* K₃BiTa₂O₉ in P3̄m1: r2SCAN r2SCAN band gap before spin-orbit correction 1.94 eV
* Si₂GeSn in Fmm2: r2SCAN longest center-to-vertex distance in the Sn coordination polyhedron 2.626 Å
* amorphous Te-Ge-As (34 at.% Ge and 28 at.% As, balance Te): r2SCAN with HSE06's shift (remark: a learned potential made the glass; this method failed a lab check: Tauc gap, between like materials) calculated Tauc band gap 0.544 eV
* In2Se3 in Cc, Br on Se's site, site 4a at 0.12 0.42 0.35, in the growth that favours it most: r2SCAN+rVV10 with HSE06 band edges defect formation energy ΔH_D,q (q = +1, E_F = E_V) -0.55 eV, defect formation energy ΔH_D,q (q = 0, E_F = E_V) 0.92 eV, defect formation energy ΔH_D,q (q = -1, E_F = E_V) 2.44 eV
* Ca₂AlTiSi₂O₉F in P1̄: r2SCAN volume 11.1 Å³/atom
* 10H-SiC in P3m1, (11-20) surface: r2SCAN surface ionization potential (IP) 5.58 eV [measured: SiC (phase not stated): surface ionisation energy 6.46 eV (p-type; sum of electron affinity and band gap)]
* SrCu₂Zn₅ in Immm: r2SCAN EFG V_zz (Sr) 4.80 ×10²¹ V/m², EFG asymmetry parameter η at the Sr site 0.37, magnitude of e²qQ/h at the Sr site 35.4 MHz, highest NQR transition frequency for Sr 5.84 MHz, EFG V_zz (Cu) 0.58 ×10²¹ V/m², EFG asymmetry parameter η at the Cu site 0.48
* BaCaFeF₇(111) in P2/c, F-terminated, with 3 F beneath, from the bulk band edges: r2SCAN+U surface ionization potential (IP) 8.31 eV